Simulation summary

phonons at Γ and the response to a field (r²SCAN+rVV10) run on InAgTeSe (I212121), temperature: 600, bands: hse06, carriers: electrons, doping: 19 finished: ε_static as supplied to AMSET = 11.9, effective energy of the polar optical phonons = 21 meV
phonons at Γ and the response to a field (r²SCAN) run on Th3P4-type Th3Sb4, temperature: 600, bands: hse06, carriers: electrons, doping: 19 finished: ε_static as supplied to AMSET = 36.5, effective energy of the polar optical phonons = 19 meV